Y3HfAs4 in Cmmm, No. 65; r²SCAN; minimum hafnium–arsenic bond distance d_min: 2.77 Å; minimum yttrium–arsenic bond distance d_min: 2.85 Å
Ca5Zn2Sb in I4/mcm, No. 140; r²SCAN; electronic density of states N(E_F) with SO coupling: 0.65 per eV per atom
Bi2MgO4 in C2/m, No. 12, Bi_Mg center; r²SCAN with HSE06 band edges (remark: further charges may be stable); E_ZPL (electron capture, initial charge +3): 1.80 eV; relaxation energy E_rel (electron capture, initial charge +3): 1.07 eV; avg. phonon energy (e⁻ capture at q = +3): 67 meV; Huang–Rhys factor S (lower bound, electron capture, q = +3): 16.1
RbNaRe2O8 in C2/m; r²SCAN; calculated SOC-corrected minimum direct gap: 4.74 eV